According to r²SCAN+U, NiGaAlO$_4$ (space group Imma) (at a temperature of 600 K) has a lattice thermal conductivity (a) of 16 W/(m K), a lattice thermal conductivity (b) of 17 W/(m K) and a lattice thermal conductivity (c) of 17 W/(m K).
According to r²SCAN+DMFT at 600 K with U = 5 eV and a fixed double counting, Mn$_5$B$_6$ (space group Cmmm) (u: 5.0, double counting: fixed, bands: r2scan, kelvin: 600) has a magnetic ions' share of the states at the poorer edge of the gap by DMFT, taken as 0 if there is no gap or a wide band sets it of 0.00 %.
According to r²SCAN+U, K$_3$Ca$_2$UO$_6$ (space group C2/m) (at a temperature of 600 K) has a lattice thermal conductivity of 2.3 W/(m K), an isotopically pure lattice thermal conductivity of 2.3 W/(m K), a lattice thermal conductivity in 100 nm grains of 1.9 W/(m K), a lattice thermal diffusivity of 0.91 mm²/s, an isochoric heat capacity of 2.47 MJ/(m³ K) and a heat capacity weighted anharmonic linewidth percent of frequency of 4.8.
At the r2SCAN meta-GGA level, PtCu$_3$Be$_4$ (space group I4/mmm) shows a volume of 10 Å³ per atom.